First-principles data

formula  space group  functional  result
ordered Mg0.2Hg0.8Se0.1S0.9  C2, monoclinic  r2SCAN+rVV10  unit cell volume 911.2 Å³; number of atoms in the cell 40; volume per atom 22.78 Å³
Hg3AsS4Cl  P63mc, hexagonal  HSE06+D3  volume of the unit cell 419.9 Å³; number of formula units Z 2
zirconium oxide (ZrO2)  Pbcn, orthorhombic  DFT (r2SCAN)  volume of the unit cell (Z = 4) 149.5 Å³
Ni5Nb4O15  P-3  hybrid DFT (HSE06)  conventional cell volume 508.3 Å³; number of atoms in the cell 48
AlReGe  P4/mmm, tetragonal  DFT (r2SCAN)  unit cell volume 85.50 Å³; number of formula units Z 2
PtBaH4  Immm, orthorhombic  DFT (r2SCAN)  unit cell volume (Z = 2) 170.8 Å³
Pt2BaNa2  P-3m1, trigonal  DFT-PBE  cell volume 136.8 Å³; number of atoms in the cell 5
Ca2Zn2SiGa  P-6m2, hexagonal  PET-OMAD-S (machine-learned potential)  cell volume 123.7 Å³; number of atoms in the cell 6
Bi2RuAlO6  Fm-3m  PET-OMat-S (machine-learned potential)  unit cell volume 467.6 Å³; number of atoms in the cell 40
disilver trioxide (Ag2O3)  Fdd2, orthorhombic  HSEsol  unit cell volume 486.0 Å³; number of formula units Z 8
Hg2ZnS2Se  I-4m2  DFT-PBEsol  conventional cell volume 291.5 Å³; number of formula units Z 2; volume per atom 24.29 Å³
HfZrNb2N4  P-6m2  DFT (r2SCAN)  volume of the conventional unit cell 89.61 Å³; number of formula units Z 1
α-Ga2O3  R-3c  DFT-PBEsol  cell volume (hexagonal axes) 291.8 Å³; number of atoms in the cell 30
B2 rubidium bromide  -  DFT-PBEsol  cell volume V (Z = 1) 67.69 Å³
Li2Fe2PSb  P4mm  PET-OMat-S (machine-learned potential)  conventional cell volume 92.81 Å³; number of atoms in the cell 6
Be6MgC2N2  P-4m2, tetragonal  DFT (r2SCAN)  conventional cell volume 83.60 Å³; number of formula units Z 1